## Sn4Cd2Te5S (Cmmm)
r²SCAN results
volume of the unit cell: 724.5 Å³
number of formula units Z: 2